DFT results

Crystal  Space group  Theory  Result
InGa3Al4O12  R3  MACE-MPA-0 (machine-learned potential)  conventional cell volume (hexagonal axes) 579.0 Å³; number of formula units Z 3
CuAgSe6  C2/m, no. 12  r2SCAN+rVV10  conventional cell volume 390.9 Å³; number of formula units Z 2
PSe  Pbcn  r2SCAN+D4  conventional cell volume (64 atoms) 1546 Å³
Zn2CdS2Se  Imm2, no. 44  DFT (r2SCAN)  conventional cell volume 268.8 Å³; number of formula units Z 2; volume per atom 22.40 Å³
AlCoMnTa  F-43m, no. 216  PW91  conventional cell volume (16 atoms) 209.8 Å³
AlGaB2As4  Amm2, no. 38  MACE-MPA-0+D3(BJ) (machine-learned potential)  conventional cell volume 285.9 Å³; number of formula units Z 2
Ag2Ba3P4  C2/m, no. 12  DFT (PBEsol)  conventional cell volume (Z = 2) 435.0 Å³
K5HF4  R-3m, no. 166  DFT (PBEsol)  conventional cell volume (hexagonal axes) 576.2 Å³; number of atoms in the cell 30
Ga4Al2PAs5  Pmm2, no. 25  hybrid DFT (HSE06)  conventional cell volume (Z = 1) 270.1 Å³
CoRuSrAs2  I-4m2, no. 119  r2SCAN+SOC  conventional cell volume 190.8 Å³; number of atoms in the cell 10
orthorhombic vanadia  Pmmn, no. 59  DFT (r2SCAN)  conventional cell volume (Z = 2) 177.7 Å³
MoSc6As2  P-62m, no. 189  r2SCAN+SOC  conventional cell volume 185.9 Å³; number of formula units Z 1